{"compound": "Tl₂Ni₃Se₄", "space_group": "Fmmm", "system": "+1.2% shear, axes [010] and [100]", "method": "SevenNet-0 (machine-learned potential)", "remark": "doubtful: it relaxed to a cell whose proportions differ from the given one's by over 8%", "E_strained − E_unstrained [meV per atom]": 0.028, "τ [GPa]": 0.036}
{"compound": "scheelite lutetium orthovanadate", "system": "-2.4% (110) biaxial strain", "method": "r2SCAN-L", "E_strained − E_unstrained [meV per atom]": 9.834, "⟨σ_∥⟩ (tension positive) [GPa]": -5.229}